Calculated properties

PuGe2 (P6/mmm) | r2SCAN meta-GGA (remark: not the ground state; doubtful: the cell isn't fully relaxed) | net moment per formula unit 5.59 μB
BiRuO3 (R3m) | rSCAN (remark: another spin order may be lower) | total moment μ_tot 1.00 μB per formula unit
KCuZrSe3 (Cmcm) | DFT (PBEsol) | total magnetic moment per formula unit 0.00 μB
Y4N3 (R-3m) | r2SCAN meta-GGA | net moment per formula unit 0.00 μB
V3C2 (Cmcm) | r2SCAN+rVV10 | net magnetic moment 0.00 μB per formula unit
Tl2Mg2O5 (P63/mmc) | r2SCAN meta-GGA | total magnetic moment 0.00 μB per formula unit
Th5Pb4 (P63/mcm) | r2SCAN meta-GGA | magnetic moment 0.00 μB/formula unit
Na2ZnTiO4 (P21) | r2SCAN meta-GGA | total magnetization per formula unit 0.00 Bohr magnetons
Cu2CoCl4 (I-42m) | DFT-LDA (remark: other calculations of this phase find no net moment) | total magnetic moment 3.00 μB/formula unit
In2Te (P4/nmm) | r2SCAN+rVV10 | total spin moment 0.00 μB per formula unit
Fe3Pd4Si (I4/mmm) | OFR2 (remark: not the ground state) | total spin moment per formula unit 0.00 μB
Th2PaSbO5 (P4/nmm) | r2SCAN+rVV10 (remark: the magnetic order is undecided) | magnetic moment 0.00 μB per formula unit